Computed values

amorphous Zn76Hf24 oxide
functional: r2SCAN+rVV10
remark: a learned potential made the glass
ρ: 6.67 g cm⁻³

Y<sub>2</sub>CuGe<sub>2</sub> (C2/m, #12)
functional: r²SCAN
fractional change in magnetic moment per fractional change in volume: -0.30
bulk modulus: 91.3 GPa

Lu2C3N6 (C2/m), on the lattice of Y2C3N6
functional: WC
calculated lowest direct band-gap energy E<sub>dir</sub>: 2.482 eV

CaMnOS (Cmc21)
functional: HSE
remark: not the ground state
calculated VBM–CBM gap: 2.85 eV

ThTi2O6 (C2/c), holes
functional: r2SCAN + spin-orbit coupling
(S²σ/τ)_max at T = 300 K: 17 ×10¹⁰ W/(m K² s)
(S²σ/τ)_max at T = 600 K: 24 ×10¹⁰ W/(m K² s)
(S²σ/τ)_max at T = 900 K: 25 ×10¹⁰ W/(m K² s)

Ni<sub>3</sub>Zn<sub>2</sub>Ga<sub>2</sub> (R-3m, #166)
functional: r²SCAN
E<sub>form</sub>: -0.32 eV atom⁻¹

Cs<sub>2</sub>ZnClI<sub>3</sub> (Immm, #71)
functional: GGA-PBEsol
bulk modulus B<sub>0</sub>: 14 GPa

UB2O6 (C2/c)
functional: r2SCAN and r2SCAN+rVV10
ε<sub>∞</sub>: 3.21
ε<sub>0</sub> − ε<sub>∞</sub>: 3.67
refractive index n: 1.79
birefringence magnitude: 0.192
optical reflectivity at photon energies below E<sub>g</sub>: 0.080
electronic polarizability: 11.3 Å³ per formula unit

Ca<sub>2</sub>AlTaO<sub>6</sub>(010) surface (P2<sub>1</sub>/c, #14), 8.1 Å thick
functional: rev-vdW-DF2
remark: doubtful: it includes the strain energy of another functional's geometry
specific surface energy: 1.71 J/m^2

Ba<sub>3</sub>As<sub>4</sub> (Fdd2, #43)
functional: r2SCAN+rVV10
E_above_hull: 0.0 meV per atom
cohesive energy: 3.92 eV atom⁻¹
mass density: 5.16 g cm⁻³

YHf<sub>4</sub>N<sub>6</sub> (Cmcm, #63)
functional: r²SCAN
luminous transmittance T<sub>lum</sub> for a 10 nm thin film: 86 %
hyperbolic window width: 0.29 eV
absorptive part ε<sub>2</sub> of the interband dielectric function averaged from 800 to 2500 nm: 9.1

rhombohedral CsLiSr2I6 (R3)
functional: r2SCAN+rVV10
Cs 5p orbital occupancy per atom: 6.0
Cs 5p-band center vs. VBM (occupied states): -7.09 eV
I 5p orbital occupancy per atom: 5.7
I 5p-band center vs. VBM (occupied states): -0.95 eV